{"formula": "Cr3Ge", "sg": "Fm-3m, cubic", "xc": "GGA-PBEsol", "remark": "another spin order may be lower", "net magnetic moment per f.u. [μ_B]": 1.8}
{"formula": "Zr2Ta4C5", "sg": "C2/m, monoclinic", "xc": "r²SCAN", "net magnetic moment per f.u. [μ_B]": 0.00}
{"formula": "Pb2FeCoO6", "sg": "Fm-3m, cubic", "xc": "LDA", "remark": "doubtful; another spin order may be lower", "net magnetic moment per f.u. [μ_B]": 4.43}
{"formula": "Na2ZnS2", "sg": "Ibam, orthorhombic", "xc": "r²SCAN", "net magnetic moment per f.u. [μ_B]": 0.00}
{"formula": "Fe3Co3Ni2", "sg": "R-3m, rhombohedral", "xc": "r²SCAN", "net magnetic moment per f.u. [μ_B]": 16.02}
{"formula": "Cu18MgSc17O36", "sg": "P-3m1, trigonal", "xc": "r2SCANh", "net magnetic moment per f.u. [μ_B]": 1.00}
{"formula": "Bi12NiO20", "sg": "C2, monoclinic", "xc": "r2SCAN+U", "net magnetic moment per f.u. [μ_B]": 4.00}
{"formula": "Na4CuO3", "sg": "Cm, monoclinic", "xc": "r2SCAN+U", "net magnetic moment per f.u. [μ_B]": 0.00}
{"formula": "MnRu6Al5", "sg": "Cmmm, orthorhombic", "xc": "r²SCAN", "net magnetic moment per f.u. [μ_B]": 0.00}
{"formula": "YScAg", "sg": "I4mm, tetragonal", "xc": "r²SCAN", "net magnetic moment per f.u. [μ_B]": 1.5}
{"formula": "CuAlOSe", "sg": "P4/nmm", "xc": "r²SCAN", "net magnetic moment per f.u. [μ_B]": 0.00}
{"formula": "WSBr4", "sg": "P-1", "xc": "GGA-PBE", "net magnetic moment per f.u. [μ_B]": 0.00}